DFT results

ZrNb5 (Cmmm) by r²SCAN → unscreened free-electron (Drude) plasma energy 6.60 eV, smallest principal value of unscreened ħω_p 6.20 eV, lowest plasmon frequency 10.30 eV, Q_LSP (−ε′/ε″) at 633 nm 0.41, solar energy absorption of an opaque layer 30 %, visible transmittance T_vis at a film thickness of 10 nm 26 %
Ga3O3N (Pm) by r2SCAN shifted to the HSE06 gap → static refractive index n(0) 1.87, high-frequency dielectric constant 3.49, RI at 589 nm 1.91, Δn(λ → ∞) 0.034, Δn(589 nm) 0.026, direct absorption onset at α = 1 μm⁻¹ 3.16 eV
TaLi8O6 (P-1) by r²SCAN → Ta-site Vzz -10.3 ×10²¹ V/m², asymmetry parameter of the electric field gradient at Ta 0.41, Ta quadrupolar coupling magnitude 788 MHz, highest NQR transition frequency for Ta 166 MHz
RbH2PO3 (P21/c), Ca-on-Rb substitution, on the 4e position, fractional coordinates 0.05, 0.02, 0.23 by HSE → ε(-/+) − Ev 6.03 eV, Ec − ε(-/+) 2.07 eV
Al2NiIr2Zr3Mg (Amm2) by r2SCAN+SOC → D(E) averaged from about 0.2 eV below to about 0.2 eV above EF 0.599 states/eV per atom
C8H20Cl3NPd (C2/m) by r2SCAN+rVV10 → volume per atom 10.0 A^3/atom
ordered Ti0.5Hf0.5VN2 (P3m1) by PET-OMat-S (machine-learned potential) → wavenumber of the lowest-lying optical phonon at the Brillouin zone centre (negative if imaginary) 124.7 cm-1
wurtzite AlN (P63mc), interstitial N by HSE → ε(3-/-) − Ev 5.04 eV, Ec − ε(3-/-) 0.56 eV
Cu2SrS2 (Fddd) by r²SCAN → Cu quadrupolar coupling magnitude 14.3 MHz, highest NQR transition frequency for Cu 7.91 MHz, S-site Vzz -3.96 ×10²¹ V/m², asymmetry parameter of the electric field gradient at S 0.13, S quadrupolar coupling magnitude 6.64 MHz, highest NQR transition frequency for S 3.33 MHz
C10H8Br2I2Sb2Pt (P-1) by rVV10 → VRH shear modulus G 6.38 GPa, polycrystalline Young's modulus (Hill) 17.36 GPa, Poisson's ratio from the Hill-averaged bulk and shear moduli 0.360
Mg(IO3)2 (P21) by r²SCAN → Mg-site Vzz 0.57 ×10²¹ V/m², asymmetry parameter of the electric field gradient at Mg 0.77, Mg quadrupolar coupling magnitude 2.76 MHz, highest NQR transition frequency for Mg 0.759 MHz
Te3SeO8(001) [P-1] with an AgBr(110) [Fm-3m] overlayer, lattice match 2 by r2SCAN+rVV10 with HSE06 band edges → valence band offset Ev(film) − Ev(substrate) 1.35 eV, conduction band offset Ec(film) − Ec(substrate) -0.624 eV